Calculated properties

r2SCAN+rVV10 predicts that SnPdTl2S4 [I4/mcm, no. 140] has a conventional cell volume of 782.7 Å³ and a number of atoms in the cell of 32.